DFT results

PtAg2CuSn2 (Immm) was studied in r²SCAN (remark: doubtful: it includes the strain energy of another functional's geometry), where its formation enthalpy equals -0.05 eV per atom.
orthorhombic Y$_2$Fe$_3$B$_6$ (Cmmm, orthorhombic) was studied in r²SCAN, where its V$_{zz}$(Y) equals 4.31 ×10²¹ V/m² and its yttrium electric field gradient (EFG) asymmetry parameter equals 0.67.
Within DFT-LDA, tetragonal Ba$_3$In$_2$O$_5$Se (P4/mmm, tetragonal) (remark: without LO-TO splitting) is found to have a highest Γ-point phonon frequency of 712 cm^-1.
Within r²SCAN, monoclinic Sr$_4$Ca$_5$Mg$_2$ (P2/m, monoclinic) is found to have an energy of cohesion of 1.86 eV per atom and a crystallographic density D$_x$ of 2.04 g/cm^3.
Within r²SCAN, Sc4Ga5Al (P4/m) is found to have a bulk modulus K of 90 GPa.
tetragonal Y$_2$Pd$_4$ZnSn$_3$ (P$\bar{4}$m2, tetragonal) was studied in r²SCAN, where its mean net atomic charge of Y from Bader analysis equals 1.77 e, its mean net atomic charge of Pd from Bader analysis equals -0.97 e, its mean net atomic charge of Zn from Bader analysis equals 0.14 e and its mean net atomic charge of Sn from Bader analysis equals 0.07 e.
tetragonal TiNi$_5$Zn$_2$ (I4/mmm, tetragonal) was studied in r²SCAN, where its optical absorption per unit volume of a small spherical particle in water between 400 and 700 nm equals 11 μm²/μm³ and its optical absorption per unit volume of a small spherical particle in water between 700 and 1350 nm equals 3.1 μm²/μm³.
Within r2SCAN+rVV10, rhombohedral InGaAsP (R3m, rhombohedral) is found to have an atomic volume of 24.0 Å3/atom.
orthorhombic BaPb$_4$S$_5$ (Immm, orthorhombic) was studied in r2SCAN shifted to the HSE06 gap + SOC, where its real part of the refractive index for E ∥ a at 589 nm equals 4.23, its refractive index for 589 nm light polarised parallel to the b-axis equals 4.57 and its refractive index n$_c$ at 589 nm equals 4.07.
Within r²SCAN, the (111) FeSi-type RuGe surface (outermost layer 3 Ru, subsurface 3 Ge, from the bulk band edges) is found to have a surface ionization potential of 4.57 eV.
Within r²SCAN, tetragonal SrNiIn$_3$ (I4mm, tetragonal) is found to have an optical absorption per unit volume of a small spherical particle in water between 400 and 700 nm of 19 μm²/μm³ and an optical absorption per unit volume of a small spherical particle in water between 700 and 1350 nm of 5.7 μm²/μm³.
Within r²SCAN, tetragonal HfNi$_{15}$Sn$_4$ (P4/mmm, tetragonal) is found to have a number of electrons in occupied 5p states per Sn atom of 2.9 and a Sn 5p-band center vs. E$_F$ (occupied states) of -4.53 eV.